First-principles data

- PdAg2H2 in P-3m1: DFT-r2SCAN magnetic moment 0.00 μB per formula unit
- In2VF4 in I4/mmm: r²SCAN+U total magnetic moment 0.00 μB/formula unit
- monoclinic Cs4P2O7 in #12: DFT-r2SCAN total spin moment 0.00 μB/formula unit
- tetragonal LiMgAg3 in #123: DFT-r2SCAN net magnetic moment 0.00 μB/formula unit
- Pt3GaGe5 in Imm2: DFT-r2SCAN net moment 0.00 μB/formula unit
- trigonal NaMnCuAsTe in #156: DFT-r2SCAN net magnetic moment 4.1 μB per formula unit
- rhombohedral Li5VNi4O10 in #166: PBE+U (remark: another spin order may be lower) total magnetic moment 6.0 μB/formula unit
- orthorhombic NbIr5 in #65: DFT-r2SCAN net magnetic moment 0.00 μB per formula unit
- trigonal ScZr2ReCu2 in #164: DFT-r2SCAN total spin moment 0.00 μB per formula unit
- tetragonal PaAsSe in #129: DFT-PBEsol (remark: doubtful) net moment 0.46 μB/formula unit
- NiSc3O6 in P1: r²SCAN+U (remark: the magnetic order is undecided) total magnetic moment per formula unit 1.0 Bohr magnetons
- monoclinic Mn(SeO3)2 in #14: DFT-r2SCAN net magnetic moment 0.00 μB per formula unit